Computed values

Heusler AlTiCu$_2$ | r2SCAN | mean Bader basin volume V$_{Bader}$ of Cu 17.2 Å3 | mean Bader basin volume V$_{Bader}$ of Ti 10.1 Å3 | mean Bader basin volume V$_{Bader}$ of Al 8.9 Å3
HgO (I4/m) | r2SCAN | lowest optical-branch frequency at the BZ center (negative for an imaginary mode) 44.10 1/cm | average lattice thermal conductivity at 300 K 2.314 W m-1 K-1 | phonon thermal conductivity κ$_{ph}$ in the plane normal to c at 300 K 2.848 W m-1 K-1 | c-axis phonon thermal conductivity κ$_{ph}$ at T = 300 K 1.247 W m-1 K-1 | mean κ$_{lat}$ of the monoisotopic crystal at T = 300 K 2.319 W m-1 K-1
AlMgCe$_3$S$_7$ (No. 173), 300 K | r2SCAN | median free path of the heat carriers 45 nm | median phonon group velocity (heat-carrying modes) 2.4 km s⁻¹ | κ-weighted median phonon relaxation time 15 ps
Pa$_9$LiO$_{20}$ (No. 2) | r2SCAN | electron occupation of the 6d subshell per protactinium atom 1.4 | E$_F$-referenced center of mass of the occupied Pa 6d partial DOS -6.82 eV | electron occupation of the 5f subshell per protactinium atom 1.6 | E$_F$-referenced center of mass of the occupied Pa 5f partial DOS -3.52 eV | electron occupation of the 2p subshell per oxygen atom 4.6 | E$_F$-referenced center of mass of the occupied O 2p partial DOS -5.79 eV
Rb3MnH5 (I4/mcm) | r2SCAN | average QTAIM charge of Rb 0.79 e | average QTAIM charge of Mn 0.98 e | average QTAIM charge of H -0.67 e
Y3Ni2 (Cmmm) | r2SCAN | mean Bader basin volume V$_{Bader}$ of Y 22.5 Å3 | mean Bader basin volume V$_{Bader}$ of Ni 23.4 Å3
gamma-eucryptite (LiAlSiO4) (Pc) | r2SCAN (remark: signs depend on the cell's orientation) | purely electronic Pockels coefficient r33 0.15 pm/V | purely electronic Pockels coefficient r13 -0.08 pm/V | purely electronic Pockels coefficient r31 0.08 pm/V | purely electronic Pockels coefficient r51 -0.08 pm/V | purely electronic Pockels coefficient r62 0.05 pm/V | purely electronic Pockels coefficient r53 0.08 pm/V
Sr$_4$Ba$_3$O$_7$ (No. 71), Cl-for-O substitution (Cl$_\text{O}$), Wyckoff position 4j (0.5, 0, 0.36) | r2SCAN with HSE06 band edges (remark: further charges may be stable) | donor level (+1/0) above E$_v$ 3.85 eV | donor level (+1/0) below E$_c$ 0.00 eV
Mn3Fe3Co2Pt2 (P4mm), on the lattice of Mn3Fe3Co2Ni2 | BEEF-vdW (remark: doubtful) | total magnetic moment per atom 0.97 μB/atom
Zn$_3$HgO$_4$ (No. 31) | r2SCAN | Hg a-axis RMS displacement at 298 K 0.121 Å | rms displacement of Hg along the b axis at 298 K 0.122 Å | rms displacement of Hg along c at 298 K 0.119 Å | Zn a-axis RMS displacement at 298 K 0.095 Å | rms displacement of Zn along the b axis at 298 K 0.096 Å | rms displacement of Zn along c at 298 K 0.095 Å
Pt$_4$YGe$_{12}$ (No. 204) | r2SCAN | CIE L* 75 | colour parameter a* 2 | CIELAB b* -8 | CIELAB chroma C* 8
TiS$_5$ (No. 63), two-dimensional crystal, 3 monolayers | r2SCAN+D3(BJ) | cleavage energy 0.32 J/m2
Al$_3$CrSc$_3$Si$_2$ (No. 189) | r2SCAN | maximum spin moment within an atomic sphere 2.81 μ_B
In$_2$AgPSe$_2$ (No. 119), P-on-Se antisite (P$_\text{Se}$), at the defect's most favorable μ limit | r2SCAN+rVV10 with HSE06 band edges | formation energy with the Fermi level at midgap 0.78 eV
Mn3RhP2 (Pmc21) | r2SCAN | enthalpy of formation -0.65 eV atom⁻¹
Ga$_2$AgLa$_4$ (No. 166) | r2SCAN | R(450 nm) 58 % | R(550 nm) 52 % | R(633 nm) 52 % | R(650 nm) 53 %
TiScAs (No. 139) | r2SCAN | electron occupation of the 4p subshell per arsenic atom 4.0 | E$_F$-referenced center of mass of the occupied As 4p partial DOS -3.80 eV
NpCsBr$_4$ (No. 63) | r2SCAN+rVV10 | enthalpy of formation -1.93 eV atom⁻¹
VSbSe$_4$ (No. 12) | HSE06 | computed electronic band gap 0.58 eV
ZnInRhO4 (Imma) | r2SCAN (remark: without LO-TO splitting) | highest Γ-point phonon frequency 622 1/cm
Nb$_2$As (No. 62) | r2SCAN | enthalpy of formation -0.58 eV atom⁻¹
ThSrCl$_6$ (No. 148), under +0.75% shear between [11$\bar{2}$0] and [0001] | PBEsol | static ε$_r$ 7.5
ThNi (Pnma) | r2SCAN | stiffness coefficient c$_{44}$ 37.1 GPa | stiffness coefficient c$_{55}$ 13.9 GPa | stiffness coefficient c$_{66}$ 14.9 GPa
Ba3Cu2Au4 (C2/m) | r2SCAN | atomic volume 27.2 Å^3/atom
IrNaRb$_2$Cl$_6$ (No. 164), (11$\bar{2}$0) facet, 7.0 Å thin film | HSE06 | surface energy σ 0.14 J/m2
MoWS$_4$ (No. 164), S-on-Mo antisite (S$_\text{Mo}$) | r2SCAN+rVV10 with HSE06 band edges (remark: further charges may be stable) | acceptor level (0/−1) above E$_v$ 0.70 eV | acceptor level (0/−1) below E$_c$ 0.65 eV | double acceptor level (−1/−2) above E$_v$ 0.97 eV | double acceptor level (−1/−2) below E$_c$ 0.38 eV
Zn$_4$Pd$_5$Fe (No. 123) | r2SCAN | resistivity–mean free path product along the worst axis 14.0 ×10⁻¹⁶ Ω m² | transport spin polarisation 53 %
Rh$_2$YLa (No. 38) | r2SCAN | free-carrier plasma energy without interband screening 2.58 eV | lowest principal unscreened plasma frequency 2.08 eV | lowest plasmon energy 10.45 eV | quasi-static Q$_{LSPR}$ (−ε$_1$/ε$_2$) at 633 nm 0.01 | solar absorptivity of the opaque material 41 % | VLT (10 nm film) 19 %
GaSb/In$_{0.6875}$Ga$_{0.3125}$As$_{0.375}$Sb$_{0.625}$, pseudomorphic on GaSb(001) | HSE06 + SOC | conduction band lineup (In$_{0.6875}$Ga$_{0.3125}$As$_{0.375}$Sb$_{0.625}$ measured from GaSb) -0.493 eV | valence band lineup (GaSb measured from In$_{0.6875}$Ga$_{0.3125}$As$_{0.375}$Sb$_{0.625}$) 0.057 eV | computed bandgap of GaSb 0.589 eV | computed bandgap of In$_{0.6875}$Ga$_{0.3125}$As$_{0.375}$Sb$_{0.625}$ 0.153 eV
Co$_6$YbGe$_6$ (No. 191) | r2SCAN | plasma frequency ω$_p$ 2.43 eV | RMS Fermi velocity 2.47 ×10⁵ m/s | ρ$_0$ × λ 22.7 ×10⁻¹⁶ Ω m² | minimum plasma energy ħω_p 2.28 eV | ħω_p (max) 2.70 eV | ρλ product along the best axis 20.4 ×10⁻¹⁶ Ω m²
GaZnDy (No. 194), (10$\bar{1}$3) facet | r2SCAN | surface energy σ 1.31 J/m2
SrSc2O4 (P21/m) | HSE06+BSE | ground-state direct-exciton binding energy 0.931 eV | energy of the lowest optically active exciton 5.070 eV | 589 nm refractive index with excitonic contributions included 2.007